Computed values

monoclinic Bi5O7I by r2SCAN shifted to the HSE06 gap with spin–orbit coupling -> long-wavelength limit of the optical refractive index n∞ 2.43, high-frequency dielectric constant ε∞ 5.90, RI at 589 nm 2.57, birefringence in the long-wavelength limit 0.133, optical birefringence at 589 nm 0.172, Abbe number Vd 13
KAu(IO3)4 (space group P1, triclinic) by r²SCAN -> energy offset between the first and second valence bands 0.01 eV
BaMgGa2Sn2 (space group P-3m1, trigonal) by r²SCAN -> mean Bader effective charge QB of Ba 1.24 e, mean Bader effective charge QB of Mg 1.46 e, mean Bader effective charge QB of Ga -0.49 e, mean Bader effective charge QB of Sn -0.86 e
CaP2 (space group Pna21), (100) surface by r²SCAN -> surface ionization potential (IP) 3.73 eV
SiB4CP4 (space group R3m, rhombohedral) by HSE -> computed band gap 1.52 eV
V3Ni12Al (space group P-6m2, hexagonal) by r²SCAN -> mean Bader effective charge QB of V 1.17 e, mean Bader effective charge QB of Ni -0.46 e, mean Bader effective charge QB of Al 2.06 e
HgZnTe2 (space group Pmn21, orthorhombic) by r2SCAN and r2SCAN+rVV10 -> high-frequency dielectric constant ε∞ 9.89, ionic dielectric constant 4.61, index of refraction 3.15, birefringence Δn 0.092, sub-bandgap reflectance 0.268, electronic polarizability αe 22.3 Å³ per formula unit
(010)-oriented Sr2Pd2Sb surface (space group C2/c, monoclinic) by r2SCAN+rVV10 -> work function 3.14 eV
Rh2IrPd (space group R-3m, rhombohedral) by r²SCAN -> L* (CIELAB colour) 92, a* -1, CIELAB b* 4, CIELAB chroma C* 4
Mg2(BO3)(OH) (space group Pna21) by r2SCAN+rVV10 -> K0 120 GPa
(100)-oriented ThFe2Si2 surface (space group I4/mmm, tetragonal), 4.0-Å-thick slab by GGA-PBEsol -> N(E) within ~0.2 eV of EF 0.729 states/eV per atom, spin polarization P close to the Fermi level -14.88 %, maximum atom-resolved spin moment 0.969 μB
ErMoO4Cl (space group C2/m, monoclinic), O-on-Cl antisite by HSE (remark: 4f levels left out) -> trap level Et − Ev (1+/0) 1.93 eV, trap depth Ec − Et (1+/0) 1.83 eV, trap level Et − Ev (0/1−) 1.97 eV, trap depth Ec − Et (0/1−) 1.78 eV